Calculated properties

We ran DFT-r2SCAN on Y4Ni6Al23 [C2/m] and found that its states at the Fermi level is 0.25 per eV per atom.